PBEsol predicts that LiNbO3-type LiTaO3 has a cell volume V (hexagonal axes, 30 atoms) of 315.8 Å³.

r²SCAN gives CoFe6 (R-3m, #166) a unit cell volume (hexagonal axes, Z = 3) of 208.5 Å³ and a volume per atom of 9.927 Å³.

PBEsol gives ordered CsK0.5Rb0.5S (P-4m2, #115) a conventional cell volume of 236.9 Å³, a number of atoms in the cell of 6 and a volume per atom of 39.48 Å³.

r²SCAN gives 1:2 ordered perovskite Ba3MgTa2O9 a volume of the unit cell (15 atoms) of 207.0 Å³ and a volume per atom of 13.80 Å³.

Stillinger-Weber (force field) gives Hg3SeTe2 (Imm2, #44) a unit cell volume (12 atoms) of 381.0 Å³.

r²SCAN+rVV10 predicts that TaIrTe4 (Cm) has a unit cell volume of 321.8 Å³ and a number of formula units Z of 2.

PBE predicts that TbHg3 (P63/mmc, #194) has a unit-cell volume (Z = 2) of 193.1 Å³ and a volume per atom of 24.14 Å³.

r²SCAN gives Li2CaHf2N4 (R-3m, #166) a conventional cell volume (hexagonal axes) of 304.3 Å³, a number of atoms in the cell of 27 and a volume per atom of 11.27 Å³.